* AlB2-type zirconium diboride: PBE unit cell volume (3 atoms) 30.72 Å³
* rutile SnO2 [P42/mnm]: PBE+D3 unit cell volume (Z = 2) 75.99 Å³